Pb2CaO3 (I4/mmm) was studied in r2SCAN meta-GGA, where its unit cell volume (Z = 2) equals 206.9 Å³ and its volume per atom equals 17.24 Å³. Within HSE06 hybrid DFT, HfCaNa2Te4 (P2/m) is found to have a cell volume of 245.2 Å³ and a number of atoms in the cell of 8. Zn8ClO49N15 (R3) was studied in r²SCAN+rVV10, where its unit cell volume (hexagonal axes, Z = 3) equals 2497 Å³. Within PET-OMat-S (machine-learned potential), Mg5In (P-62m) is found to have a volume of the unit cell of 137.2 Å³ and a number of formula units Z of 1. AlZn3Ni4 (I4/mmm) was studied in HSE03, where its volume of the unit cell equals 189.2 Å³ and its number of atoms in the cell equals 16. Hf3Ge4 (Cmcm) was studied in MACE-MPA-0 (machine-learned potential), where its unit-cell volume equals 511.3 Å³ and its number of formula units Z equals 4. magnesium indium sulfide (P-42m) was studied in BLYP, where its unit cell volume equals 192.8 Å³ and its number of formula units Z equals 1. Y2CBr2 (P-3m1) was studied in r²SCAN+rVV10, where its volume of the conventional unit cell (Z = 1) equals 118.5 Å³. Within r²SCANh, CuAlSe2 (P42/m) is found to have a unit-cell volume of 211.4 Å³ and a number of atoms in the cell of 8. trinickel boride (Pnma) was studied in r2SCAN meta-GGA, where its cell volume V equals 146.2 Å³ and its number of atoms in the cell equals 16. Within rVV10, WSeTe (Cm) is found to have a unit cell volume of 577.0 Å³, a number of atoms in the cell of 24 and a volume per atom of 24.04 Å³. Within WC, ZrHfN2O (I4mm) is found to have a unit cell volume (10 atoms) of 174.0 Å³.